* AlRu2Sb (Fm-3m, No. 225): r2SCAN meta-GGA energy above hull (E_hull) 100 meV atom⁻¹, E_coh per atom 5.05 eV per atom, N(E_F) 0.09 per eV per atom, bare electronic specific heat coefficient γ 0.88 mJ/(mol K²), crystal density 9.80 g cm⁻³, DFT+SOC formation energy -0.357 eV per atom